First-principles data

Formula, Space group, Method, Centroid of the occupied S 3p PDOS (EF = 0) [eV]
Ag5SbS6, #12, r2SCAN, -3.38